We ran r2SCAN with HSE06 band edges on Be on B's site in BiB3O6 (Pca21) (site 4a at 0.0 0.82 0.08) (remark: further charges may be stable) and found that its (0/−1) acceptor level above the valence band is 1.00 eV and its (0/−1) acceptor level below the conduction band is 4.37 eV.
We ran r²SCAN on Sr₂Zn₄Ge₃Bi (P4̄m2) and found that its partial DOS of Sr 4d states at E_F per eV and Sr atom is 0.099, its partial DOS of Zn 3d states at E_F per eV and Zn atom is 0.007, its partial DOS of Ge 4s states at E_F per eV and Ge atom is 0.020, its partial DOS of Ge 4p states at E_F per eV and Ge atom is 0.27, its partial DOS of Bi 6s states at E_F per eV and Bi atom is 0.034 and its partial DOS of Bi 6p states at E_F per eV and Bi atom is 0.23.
When Cu₂TiSn (Pmmn) is calculated with r²SCAN, the average net Bader charge per Cu atom is -0.44 e, the average net Bader charge per Ti atom is 1.33 e and the average net Bader charge per Sn atom is -0.44 e.
When the AgGaGeSe₄(101) surface (I4̄) is calculated with r2SCAN+rVV10, the E_surf is 0.54 J m-2.
We ran GFN1-xTB (tight binding) on CSi₉ (R3m) (remark: doubtful: the gap is so narrow that the bands may be crossed or inverted) and found that its computed direct band gap is 0.135 eV.
We ran r2SCAN+rVV10 with HSE06 band edges on cubic InAs(100) on top of cubic PbS(100) and found that its valence band offset of InAs with respect to PbS is 0.198 eV.
We ran HSE06 on NaSrRuO₄ (I4mm) and found that its computed minimum direct band gap is 1.91 eV.
When Co2ZnSn (Fm-3m) (+2.4% biaxial strain in the (110) plane) is calculated with r²SCAN, the computed energy band gap is 0.00 eV.
We ran r²SCAN on Ca₂In₅Ga (I4/mmm) and found that its bulk modulus B_0 is 43 GPa.
We ran r²SCAN on Na6CoS4 (P63mc) and found that its bulk modulus B_0 is 35 GPa.
We ran r²SCAN on amorphous Fe₅₅Y₂₀B₁₃Si₁₂ (remark: a learned potential made the glass; this method failed its lab check) and found that its vibrational thermal conductivity at 300 K is 0.57 W/m·K.
When Hg₂SiTe₄ (I4̄) is calculated with HSE06, the computed energy band gap is 1.26 eV.
We ran r2SCAN+rVV10 with HSE06 band edges on Pm-3m YAg(111) on P63/mmc MoSe2(0001) (remark: this method failed a lab check: a barrier's change between two metals on one substrate) and found that its n-type SBH is 0.48 eV and its p-type SBH is 0.92 eV.
We ran r2SCAN+rVV10 on the orthorhombic Ni₂Si(100)/tetragonal CuInS₂(101) interface and found that its d_min (film–substrate) is 2.19 Å and its interface dipole Δ is -0.62 eV.
When Zr₄CS₅ (C2/m) is calculated with r²SCAN, the ħω_p is 3.17 eV, the RMS Fermi velocity is 4.79 ×10⁵ m/s, the λ × ρ_0 is 25.3 ×10⁻¹⁶ Ω m², the minimum plasma frequency is 2.10 eV, the largest principal plasma frequency is 4.17 eV and the ρλ along the most favorable axis is 16.3 ×10⁻¹⁶ Ω m².
We ran PBEsol on Bi substituting for Pr in KPrS₂ (R3̄m) (1 out of 7) and found that its density of states N(E) averaged over approximately E_F ± 0.4 eV is 1.189 states/eV per atom, its spin polarisation in the vicinity of the Fermi level is 99.99 %, its total spin moment per cell is 12 μB and its largest on-site spin moment is 1.979 μB.